r2SCAN gives TaLiO₂ [P6₃/mmc, hexagonal] a crystal density of 9.63 g/cc, an energy relative to the most stable decomposition products of -29 meV per atom and an atomization energy per atom of 6.39 eV/atom.